Computed values

crystal	symmetry	theory	result
intermetallic Ca<sub>3</sub>Zn<sub>4</sub>	Cmcm	DFT-r2SCAN	average Bader volume per Ca atom 16.4 Å³; average Bader volume per Zn atom 28.8 Å³
ScRh<sub>2</sub>P<sub>2</sub> (scandium rhodium phosphide)	I4/mmm	DFT-r2SCAN	average Bader volume per Sc atom 11.0 Å³; average Bader volume per Rh atom 15.9 Å³; average Bader volume per P atom 15.1 Å³
Cu2Si2AsP3	C2	DFT-r2SCAN	average Bader volume per Cu atom 14.1 Å³; average Bader volume per Si atom 10.4 Å³; average Bader volume per As atom 24.8 Å³; average Bader volume per P atom 24.1 Å³
sulfur monobromide	Aea2	r²SCAN+rVV10	average Bader volume per S atom 23.1 Å³; average Bader volume per Br atom 34.0 Å³
SrScAs (strontium scandium arsenide)	I4/mmm	r²SCAN+rVV10	average Bader volume per Sr atom 21.2 Å³; average Bader volume per Sc atom 17.7 Å³; average Bader volume per As atom 38.9 Å³
Mo<sub>2</sub>Si<sub>4</sub>O<sub>7</sub>(PO<sub>4</sub>)<sub>4</sub>	P-1	r²SCAN+U	average Bader volume per Mo atom 9.8 Å³; average Bader volume per Si atom 2.7 Å³; average Bader volume per P atom 2.7 Å³; average Bader volume per O atom 17.0 Å³
Pb<sub>2</sub>In<sub>3</sub>SbS<sub>8</sub>	R3m	r²SCAN+rVV10	average Bader volume per Pb atom 30.1 Å³; average Bader volume per In atom 15.2 Å³; average Bader volume per Sb atom 31.3 Å³; average Bader volume per S atom 29.9 Å³
Cs2GeTe2S	C2/m	r²SCAN+rVV10	average Bader volume per Cs atom 40.9 Å³; average Bader volume per Ge atom 17.5 Å³; average Bader volume per Te atom 55.8 Å³; average Bader volume per S atom 35.1 Å³
intermetallic Sc<sub>3</sub>Pd<sub>12</sub>In	P4/mmm	DFT-r2SCAN	average Bader volume per Sc atom 9.9 Å³; average Bader volume per Pd atom 17.3 Å³; average Bader volume per In atom 14.7 Å³
intermetallic NbCo<sub>6</sub>Al<sub>5</sub>	Cmmm	DFT-r2SCAN	average Bader volume per Nb atom 12.6 Å³; average Bader volume per Co atom 17.2 Å³; average Bader volume per Al atom 5.7 Å³
Sc6Fe2Co	Immm	DFT-r2SCAN	average Bader volume per Sc atom 14.6 Å³; average Bader volume per Fe atom 26.8 Å³; average Bader volume per Co atom 32.9 Å³
Sc<sub>6</sub>Sb<sub>5</sub>Te	C2/m	r²SCAN+rVV10	average Bader volume per Sc atom 12.2 Å³; average Bader volume per Sb atom 38.1 Å³; average Bader volume per Te atom 37.7 Å³
Hf2WRu5B2	P4/mbm	DFT-r2SCAN	average Bader volume per Hf atom 12.2 Å³; average Bader volume per W atom 14.3 Å³; average Bader volume per Ru atom 16.1 Å³; average Bader volume per B atom 7.8 Å³
intermetallic Zr<sub>4</sub>Rh<sub>3</sub>Cu	Pmmm	DFT-r2SCAN	average Bader volume per Zr atom 14.0 Å³; average Bader volume per Rh atom 22.2 Å³; average Bader volume per Cu atom 17.9 Å³
ZnInON	Pca2<sub>1</sub>	DFT-r2SCAN	average Bader volume per Zn atom 11.1 Å³; average Bader volume per In atom 14.9 Å³; average Bader volume per O atom 13.8 Å³; average Bader volume per N atom 14.9 Å³
K<sub>3</sub>YOs<sub>2</sub>O<sub>9</sub> (potassium yttrium osmium oxide)	P-3m1	DFT-r2SCAN	average Bader volume per K atom 16.1 Å³; average Bader volume per Y atom 12.0 Å³; average Bader volume per Os atom 10.0 Å³; average Bader volume per O atom 12.8 Å³
CaMg8Al4	I4/mmm	DFT-r2SCAN	average Bader volume per Ca atom 16.8 Å³; average Bader volume per Mg atom 10.4 Å³; average Bader volume per Al atom 43.1 Å³
Sr<sub>2</sub>ZnTaO<sub>6</sub> (strontium zinc tantalum oxide)	P2<sub>1</sub>/c	DFT-r2SCAN	average Bader volume per Sr atom 15.8 Å³; average Bader volume per Zn atom 7.9 Å³; average Bader volume per Ta atom 8.8 Å³; average Bader volume per O atom 12.9 Å³
Mg<sub>2</sub>In<sub>3</sub>TiS<sub>8</sub> (magnesium indium titanium sulfide)	R-3m	DFT-r2SCAN	average Bader volume per Mg atom 6.6 Å³; average Bader volume per In atom 14.9 Å³; average Bader volume per Ti atom 10.1 Å³; average Bader volume per S atom 29.9 Å³
Hf<sub>5</sub>Sn<sub>3</sub>Ge (hafnium tin germanide)	P6<sub>3</sub>/mcm	DFT-r2SCAN	average Bader volume per Hf atom 16.4 Å³; average Bader volume per Sn atom 27.6 Å³; average Bader volume per Ge atom 21.2 Å³
Co<sub>2</sub>ZrGe (cobalt zirconium germanide)	Fm-3m	DFT-r2SCAN	average Bader volume per Co atom 13.2 Å³; average Bader volume per Zr atom 12.5 Å³; average Bader volume per Ge atom 16.1 Å³
RbSrSbS<sub>4</sub>	P2<sub>1</sub>/m	r²SCAN+rVV10	average Bader volume per Rb atom 28.5 Å³; average Bader volume per Sr atom 19.4 Å³; average Bader volume per Sb atom 18.1 Å³; average Bader volume per S atom 35.3 Å³
CaZn(TeO<sub>3</sub>)<sub>2</sub>	C2/c	r²SCAN+rVV10	average Bader volume per Ca atom 12.5 Å³; average Bader volume per Zn atom 11.7 Å³; average Bader volume per Te atom 21.3 Å³; average Bader volume per O atom 16.9 Å³
Ni<sub>3</sub>Mn(PO<sub>4</sub>)<sub>4</sub>	Pm	r²SCAN+U	average Bader volume per Ni atom 8.2 Å³; average Bader volume per Mn atom 7.1 Å³; average Bader volume per P atom 2.8 Å³; average Bader volume per O atom 13.2 Å³
CaRuB (calcium ruthenium boride)	P-6m2	DFT-r2SCAN	average Bader volume per Ca atom 13.3 Å³; average Bader volume per Ru atom 23.3 Å³; average Bader volume per B atom 12.7 Å³
Sr<sub>7</sub>Ru<sub>4</sub>O<sub>19</sub> (strontium ruthenium oxide)	C2/m	DFT-r2SCAN	average Bader volume per Sr atom 15.7 Å³; average Bader volume per Ru atom 9.2 Å³; average Bader volume per O atom 12.6 Å³
HfZrTiNi<sub>2</sub>Pd<sub>2</sub>As<sub>4</sub>	Pm	DFT-r2SCAN	average Bader volume per Hf atom 13.6 Å³; average Bader volume per Zr atom 13.7 Å³; average Bader volume per Ti atom 10.3 Å³; average Bader volume per Ni atom 13.2 Å³; average Bader volume per Pd atom 17.6 Å³; average Bader volume per As atom 20.4 Å³
Rb<sub>4</sub>ScU<sub>3</sub>S<sub>8</sub> (rubidium scandium uranium sulfide)	R-3m	r²SCAN+rVV10	average Bader volume per Rb atom 27.1 Å³; average Bader volume per Sc atom 11.0 Å³; average Bader volume per U atom 21.4 Å³; average Bader volume per S atom 31.2 Å³
PaPuCl5	P21/m	r²SCAN+rVV10	average Bader volume per Pa atom 22.5 Å³; average Bader volume per Pu atom 21.0 Å³; average Bader volume per Cl atom 27.3 Å³
intermetallic Y<sub>2</sub>CoIr<sub>3</sub>	R-3m	DFT-r2SCAN	average Bader volume per Y atom 13.9 Å³; average Bader volume per Co atom 12.8 Å³; average Bader volume per Ir atom 21.0 Å³